tetragonal AgTi2 (I4/mmm, #139) | HSE06 | volume of the unit cell 102.7 Å³ | number of atoms in the cell 6 | volume per atom 17.12 Å³
cubic RhRuZrHf (F-43m, #216) | r²SCAN | unit-cell volume (16 atoms) 275.6 Å³ | volume per atom 17.22 Å³
orthorhombic KNaFeO5P (Pbcn, #60) | r²SCAN | volume of the conventional unit cell (72 atoms) 929.5 Å³
rhombohedral Al3InSb2As2 (R3m, #160) | PBEsol | conventional cell volume (hexagonal axes) 654.0 Å³ | number of formula units Z 3
orthorhombic Co2Ti2ZrSi3 (Cmcm, #63) | HSE12s | unit cell volume 443.1 Å³ | number of formula units Z 4 | volume per atom 13.85 Å³
tetragonal PtBaSi3 (I4mm, #107) | r²SCAN+SOC | volume of the unit cell 196.6 Å³ | number of atoms in the cell 10
trigonal Cd2PbS3 (P3m1, #156) | PET-OMAD-S (machine-learned potential) | cell volume V 331.6 Å³ | number of atoms in the cell 12 | volume per atom 27.64 Å³
NaLiTaNbO6 (R3) | r²SCAN | unit cell volume (hexagonal axes) 341.0 Å³ | number of formula units Z 3
tetragonal Sc2GeO2 (I4/mmm, #139) | PBEsol | cell volume 155.1 Å³ | number of formula units Z 2 | volume per atom 15.51 Å³
tetragonal Hf2Si (I4/mcm, #140) | LDA | cell volume (12 atoms) 213.0 Å³
hexagonal ScN (P6_3/mmc, #194) | PBE | unit cell volume 47.64 Å³ | number of atoms in the cell 4 | volume per atom 11.91 Å³
orthorhombic ZnPb3S4 (Amm2, #38) | LDA | unit cell volume (16 atoms) 356.8 Å³
trigonal Bi2Y3Te (P-3m1, #164) | r²SCAN+rVV10 | unit-cell volume 182.6 Å³ | number of atoms in the cell 6
tetragonal Al2Co4MnSc (I4_1/amd, #141) | r²SCAN | volume of the unit cell 396.5 Å³ | number of formula units Z 4
rhombohedral TcLi2Cl6 (R-3, #148) | r²SCAN+rVV10 | unit-cell volume (hexagonal axes, 27 atoms) 570.0 Å³ | volume per atom 21.11 Å³
orthorhombic Mn2La2Se5 (Ima2, #46) | r²SCAN+rVV10 | unit cell volume 951.5 Å³ | number of atoms in the cell 36
orthorhombic TaCsO3 (Cmmm, #65) | SevenNet-l3i5 (machine-learned potential) | volume of the unit cell 303.2 Å³ | number of formula units Z 4
NaCl-type SnS | RPBE | conventional cell volume 205.4 Å³ | number of atoms in the cell 8
rhombohedral CuV3Sc2 (R-3m, #166) | GAM | unit-cell volume (hexagonal axes, Z = 3) 299.9 Å³
Al4Sb3As (I-42m) | r²SCAN+rVV10 | cell volume 439.0 Å³ | number of atoms in the cell 16
monoclinic MoTi2C (C2/m, #12) | MS-B86bl | volume of the unit cell (8 atoms) 106.5 Å³ | volume per atom 13.31 Å³
cubic ZnTe (F-43m, #216) | r²SCAN | unit cell volume (Z = 4) 228.5 Å³
monoclinic Al3Cu2CoZrScLi (Pm, #6) | HSE06 | unit-cell volume (9 atoms) 142.3 Å³
rhombohedral Ru5Co2 (R-3m, #166) | r²SCAN | volume of the unit cell (hexagonal axes) 271.9 Å³ | number of formula units Z 3
orthorhombic ZnMg4S2Se3 (Imm2, #44) | r²SCAN+D4 | volume of the unit cell (20 atoms) 476.7 Å³
Y3SiC (Pm-3m) | AM05 | cell volume V 106.9 Å³ | number of atoms in the cell 5 | volume per atom 21.39 Å³
hexagonal HfWSe4 (P-6m2, #187) | PBE+D3(BJ) | unit cell volume 131.3 Å³ | number of formula units Z 1 | volume per atom 21.89 Å³
orthorhombic W3NbO8 (Pmmm, #47) | r²SCAN+U | conventional cell volume 141.2 Å³ | number of formula units Z 1
BaSbO3 (C2/m) | HSE06 | unit cell volume (20 atoms) 302.9 Å³ | volume per atom 15.14 Å³
Ga3As2Sb (Imm2) | PBE | cell volume (12 atoms) 310.7 Å³
Ba8Sn4S15 (Pca21) | PBEsol | unit cell volume 6048 Å³ | number of formula units Z 8
tetragonal Pd3Ni3Ta2Mg4 (P4/mmm, #123) | PBEsol | volume of the conventional unit cell (12 atoms) 176.2 Å³ | volume per atom 14.68 Å³